Simulation summary

With r2SCAN+U+rVV10, we obtain for ClHMnO(100) (space group Pnma) (outermost layer OHCl, subsurface Mn) a sphere-integrated magnetic moment of the topmost manganese atoms of 4.06 Bohr magnetons. Calculations on AlFeGa(011) (space group Pmmm) (outermost layer a half-occupied layer of Fe, subsurface GaAl) with DFT-r2SCAN yield a sphere-integrated magnetic moment of the topmost iron atoms of 2.72 Bohr magnetons. Calculations on the (11-20) surface of Sr3YFeO6 (space group R-3c) (ending in 2 Sr over 2 O) with r2SCAN+U yield a sphere-integrated magnetic moment of the topmost iron atoms of 3.88 Bohr magnetons. With DFT-r2SCAN, we obtain for Ba4O6Rh(11-20) (space group R-3c) (outermost layer 2 Ba, subsurface 2 O) a sphere-integrated magnetic moment of the topmost rhodium atoms of 0.49 Bohr magnetons. Calculations on CuO16S2Sb6(01-1) (space group P-1) (outermost layer O, subsurface OS) with r2SCAN+rVV10 yield a sphere-integrated magnetic moment of the topmost copper atoms of 0.64 Bohr magnetons. Calculations on Ba8N7Ni6(010) (space group C2/c) (outermost layer 2 Ba, subsurface 2 N) with DFT-r2SCAN yield a sphere-integrated magnetic moment of the topmost nickel atoms of 0.31 Bohr magnetons. With DFT-r2SCAN, we obtain for PdTi2V(101) (space group P4/mmm) (outermost layer a half-occupied layer of V, subsurface Ti) a sphere-integrated magnetic moment of the topmost vanadium atoms of 2.30 Bohr magnetons. Calculations on CaCuO2(001) (space group Cmmm) (outermost layer a half-occupied layer of Ca, subsurface CuO2) with DFT-r2SCAN (remark: The ionisation energy lies outside the usual range, so it may be wrong) yield a sphere-integrated magnetic moment of the topmost copper atoms of 0.53 Bohr magnetons. With DFT-r2SCAN, we obtain for MnPd5S(100) (space group P4/mmm) (outermost layer a half-occupied layer of MnPd2, subsurface Pd3S) a sphere-integrated magnetic moment of the topmost manganese atoms of 4.31 Bohr magnetons. With DFT-r2SCAN, we obtain for iron monoboride(101) (space group I41/amd) (outermost layer Fe, subsurface B and Fe) a sphere-integrated magnetic moment of the topmost iron atoms of 2.29 Bohr magnetons. With r2SCAN+U, we obtain for Cs2F6KTi(011) (space group Immm) (outermost layer a half-occupied layer of K, subsurface Cs) (remark: The ionisation energy lies outside the usual range, so it may be wrong) a sphere-integrated magnetic moment of the topmost titanium atoms of 0.70 Bohr magnetons. With r2SCAN+rVV10, we obtain for Ba2MnPd3Sb4(112) (space group P-4m2) (outermost layer PdSb, subsurface Ba2MnPdSb2) a sphere-integrated magnetic moment of the topmost manganese atoms of 4.05 Bohr magnetons. Calculations on the (001) surface of SmMnSi (space group P4/nmm) (ending in Sm over Si) with DFT-r2SCAN (remark: 4f moments left out) yield a sphere-integrated magnetic moment of the topmost manganese atoms of 3.50 Bohr magnetons. Calculations on AsCrLaO(100) (space group P4/nmm) (outermost layer AsCrLaO, subsurface AsCrLaO) with DFT-r2SCAN yield a sphere-integrated magnetic moment of the topmost chromium atoms of 3.11 Bohr magnetons. Calculations on the (01-11) surface of BaCoO2 (space group P3121) (ending in half a plane of O over half a plane of Ba, half a plane of O and Co) with r2SCAN+U yield a sphere-integrated magnetic moment of the topmost cobalt atoms of 2.31 Bohr magnetons. Calculations on hexagonal GeMn3(0001) (outermost layer GeMn3, subsurface GeMn3) with DFT-r2SCAN yield a sphere-integrated magnetic moment of the topmost manganese atoms of 3.78 Bohr magnetons. With DFT-r2SCAN, we obtain for Cu2Eu3P4Zn2(0001) (space group P-3m1) (outermost layer Zn, subsurface P) a sphere-integrated magnetic moment of the topmost europium atoms of 6.79 Bohr magnetons. Calculations on AgCa2FeO3Se(102) (space group P4/nmm) (outermost layer a half-occupied layer of O, subsurface Fe, a half-occupied layer of O and Ca) with DFT-r2SCAN yield a sphere-integrated magnetic moment of the topmost iron atoms of 3.52 Bohr magnetons. With r2SCAN+rVV10, we obtain for the (111) surface of Ba3AlO (space group Pm-3m) (ending in half a plane of O over Ba3Al) a sphere-integrated magnetic moment of the topmost aluminum atoms of 0.30 Bohr magnetons. Calculations on C6H12N2NiO6(101) (space group P21) (outermost layer H (out of CH), subsurface OH3 (out of CONH3), H, a half-occupied layer of H, H, CN (out of CONH3), CN, CH, 2 H, C (out of CH) and Ni) with r2SCAN+U+rVV10 yield a sphere-integrated magnetic moment of the topmost nickel atoms of 1.65 Bohr magnetons. Calculations on the (11-20) surface of Cs2NaCrF6 (space group R-3m) (ending in 2 F over Cs2NaCrF2) with r2SCAN+U yield a sphere-integrated magnetic moment of the topmost chromium atoms of 2.38 Bohr magnetons. Calculations on the (100) surface of Sr6ScRu2O12 (space group C2/m) (ending in half a plane of O over O) with DFT-r2SCAN yield a sphere-integrated magnetic moment of the topmost ruthenium atoms of 1.31 Bohr magnetons. Calculations on CoNSr2Zn(001) (space group P4/mmm) (outermost layer a half-occupied layer of CoZn, subsurface Sr2N) with DFT-r2SCAN yield a sphere-integrated magnetic moment of the topmost cobalt atoms of 1.54 Bohr magnetons. Calculations on the (101) surface of KNaEuNbO5 (space group P4/nmm) (ending in half a plane of Na over 2 O) with DFT-r2SCAN yield a sphere-integrated magnetic moment of the topmost europium atoms of 5.99 Bohr magnetons.